Calculated properties

Within r2SCAN+rVV10, a film of 413 MAX phase AlTi4N3 (0001) on orthorhombic perovskite GdGaO3 (110) is found to have a shortest nearest-neighbor distance across the interface of 2.01 angstrom and a potential step due to the interface dipole of 0.741 eV.